First-principles data

At the phonons at Γ and the response to a field (r2SCAN+rVV10) level, PbS2Sn (space group P21/m, monoclinic) (temperature: 600, bands: hse06, carriers: electrons, doping: 19) shows a static relative permittivity supplied to AMSET of 32.3 and a ħω_po of 30 meV.

According to phonons at Γ and the response to a field (r2SCAN+rVV10), KSb2Se4 (space group P-1, triclinic) has a static relative permittivity supplied to AMSET of 22.9 and a ħω_po of 18 meV.